Calculated properties

[r2SCAN] indium oxide (space group Pnma): m_e* = 0.15 mₑ; vs measured: In2O3 (Ia-3): electron mass = 0.3 m_e (crystalline)
[HSE06] NaRhSe2 (space group P-3m1): m_e* = 0.30 mₑ
[r2SCAN] Li2EuSiS4 (space group I-42m): m_e* = 0.44 mₑ
[r2SCAN] tetragonal barium tungstate (remark: doubtful): m_e* = 1.72 mₑ
[r2SCAN+D3(BJ)] C2Cl4N3P (space group Cmcm), under uniaxial strain of -1% in the [001] direction (remark: doubtful): m_e* = 4.11 mₑ
[r2SCAN] Na3LaTi2Nb2O12 (space group C2): m_e* = 0.76 mₑ
[r2SCAN+U] BiCrWO6 (bismuth chromium tungsten oxide) (space group P4_2nm): m_e* = 4.70 mₑ
[r2SCAN+rVV10] ZnInAlTe3Se (space group P1): m_e* = 0.44 mₑ
[r2SCAN] RaAgSF (space group P4/nmm), under uniaxial strain of +1.5% in the [001] direction: m_e* = 0.31 mₑ
[r2SCAN+U] Co2O3 (space group R-3c): m_e* = 2.40 mₑ
[r2SCAN] MgZn2Hg2Te5 (space group Imm2): m_e* = 0.08 mₑ
[rVV10] C4H8N10O8 (space group P-1) (remark: doubtful): m_e* = 4.46 mₑ
[HSE06] KCuS (potassium copper sulfide) (space group Cmcm): m_e* = 0.24 mₑ
[r2SCAN] Ca6SeS5 (space group C2/m): m_e* = 0.43 mₑ
[r2SCAN] RbNa2B6O10Cl (space group P2_12_12_1): m_e* = 0.56 mₑ
[HSE06 with spin-orbit coupling where it matters, over all directions] Bi3O4Cl (space group C2/c): m_e* = 0.48 mₑ